Within DD-PBE0, SnGe5N8 in #216 (same cell size and shape as SnSi5N8) is found to have a calculated band gap of 4.24 eV. Ni2La2Se5 in #62 was studied in r2SCAN+rVV10, where its magnetic moment per atom equals 0.00 Bohr magnetons per atom. Ga3B4N4P3 in #160 (pressurized to 4.5 GPa) was studied in r2SCAN+rVV10, where its volume per atom equals 10.8 A^3/atom. Within DFT (r2SCAN), amorphous Zr57Pd43 (remark: a learned potential made the glass) is found to have a density (d) of 8.322 g cm⁻³, an average coordination number Z of 12.223, an avg. bond length of 3.031 Å and a formation energy E_f of -0.494 eV per atom. AlHg2AgO4 in #121 was studied in DFT (LDA), where its lowest optical-branch frequency at the BZ center (negative for an imaginary mode) equals -39.72 cm-1. a (010)-oriented BaPF7 surface in #2 (terminated by half a plane of F over F) was studied in DFT (r2SCAN), where its calculated surface bandgap E_g equals 7.39 eV. Within DFT (r2SCAN), IrNi3Y2As4 in #115 is found to have a magnetic moment per atom of 0.00 Bohr magnetons per atom. Within DFT (r2SCAN), Sr3Ni2Zn9 in Immm is found to have a width of the energy range where the principal components of Re ε differ in sign of 0.00 eV and an avg. Im ε_inter for λ from 800 to 2500 nm of 40. Within r2SCAN+rVV10, RbBaTaS4 in Pnma is found to have an occupied S 3p band centre relative to the VBM of -1.84 eV. SrGa2Se4 (strontium selenogallate) in #66 was studied in r2SCAN+rVV10, where its formation energy relative to the convex hull equals 5 meV per atom, its E_coh equals 3.92 eV per atom and its theoretical density equals 4.85 g cm⁻³. Within DFT (r2SCAN), Ba3ZnRuIrO9 in P-3m1 is found to have a magnitude of the Ru spin magnetic moment with spin-orbit coupling of 1.39 μB and a magnitude of the Ir spin magnetic moment with spin-orbit coupling of 0.61 μB. NbTaP2O10 in #38 was studied in HISS, where its calculated band gap equals 5.43 eV. Na2CaUSe4 in P2/m was studied in r2SCAN+rVV10 shifted to the HSE06 gap, where its calculated absorption onset relative to the band gap equals 0.45 eV, its photon energy hν at the 10 per micron onset of direct absorption equals 3.27 eV, its direct-transition absorption coefficient α(589 nm) equals 0.00 per μm and its photovoltaic efficiency limit of a 0.5 μm film from direct optical transitions equals 7.3 %. I4/mmm Ca4P2O(001) on Fm-3m PbS(100) was studied in r2SCAN+rVV10 with HSE06 band edges, where its valence-band edge of Ca4P2O above that of PbS equals -0.73 eV. CuCaAs2 in #62 was studied in DFT (r2SCAN), where its real part of the dielectric constant at a wavelength of 633 nm equals 4.5 and its imaginary part of the relative permittivity at 633 nm equals 6.2. Ga3Ir4La2Sb in #115 was studied in DFT (r2SCAN), where its PDOS(E_F) of lanthanum 5d orbitals per eV per atom of La equals 0.50, its PDOS(E_F) of lanthanum 4f orbitals per eV per atom of La equals 0.078, its PDOS(E_F) of iridium 5d orbitals per eV per atom of Ir equals 0.36, its PDOS(E_F) of gallium 4s orbitals per eV per atom of Ga equals 0.048, its PDOS(E_F) of gallium 4p orbitals per eV per atom of Ga equals 0.24 and its PDOS(E_F) of antimony 5s orbitals per eV per atom of Sb equals 0.019. an a-Er2Ti2O7/GaN gate stack was studied in DFT (r2SCAN) (remark: a learned potential made the glass), where its insulator mass density ρ equals 6.251 g cm⁻³ and its insulator ε_∞ equals 4.247. Ruddlesden-Popper Al2La2SrO7 (T = 300 K) was studied in DFT (r2SCAN), where its median mean free path of heat-carrying phonons equals 21 nm, its median group velocity v_g of the heat carriers equals 3.6 km s⁻¹ and its median τ of heat-carrying phonons equals 6.9 ps. Within DFT (r2SCAN), In2PtY8 in #12 is found to have a bulk modulus B_0 of 54 GPa. In6Ag3Ni2Co in #6 was studied in SevenNet-0 (machine-learned potential), where its lowest optical-branch frequency at the BZ center (negative for an imaginary mode) equals 27.04 cm-1. The As_{Si} defect in 27R-silicon carbide in #160 (at (0, 0, 0.3) on Wyckoff site 3a, growth optimized to form this defect) was studied in r2SCAN with HSE06 band edges, where its ΔE_f(q = +1) with the Fermi energy at the VBM equals 0.12 eV and its ΔE_f(q = 0) with the Fermi energy at the VBM equals 2.98 eV. RuO5P in #15 was studied in DFT (r2SCAN), where its valence-band hole effective mass at an angle of 3° to c equals 0.43 m_e, its valence-band hole effective mass at an angle of 3° to the reciprocal axis a* equals 6.2 m_e and its m_h* along b equals 8.9 m_e. Within Boltzmann equation in PET-MAD, on a structure that the potential relaxed and DFT didn't, with Cd's mass set to 40.1, Ca3CdCo8O16 in Pm (temperature: 300, mass of: Cd, mass: 40.1) is found to have a MLIP-BTE ⟨κ_l⟩ at 300 K with one element assigned a different mass of 24.05 W m-1 K-1, a κ_L along the highest-κ_L direction with one element's mass modified (BTE, MLIP, 300 K) of 42.49 W m-1 K-1, a lattice thermal conductivity along the least conductive direction at 300 K (BTE, machine-learned potential, atomic mass of one element changed) of 12.87 W m-1 K-1, a MLIP-BTE phonon thermal conductivity anisotropy factor (highest/lowest direction) at 300 K with one element's atomic mass modified of 3.30, an average κ_L at 300 K without isotope scattering (MLIP, BTE, one element's mass altered) of 24.29 W m-1 K-1 and a mean relative phonon linewidth at 300 K (BTE, machine-learning potential, one element's mass changed) of 0.64 %. Within r2SCAN+rVV10, HgAgI2 in #2 is found to have an occupation n_4d per Ag atom of 9.9, an occupied Ag 4d band centre relative to the VBM of -3.17 eV, an occupation n_5d per Hg atom of 9.9, an occupied Hg 5d band centre relative to the VBM of -6.32 eV, an occupation n_5p per I atom of 5.5 and an occupied I 5p band centre relative to the VBM of -2.06 eV.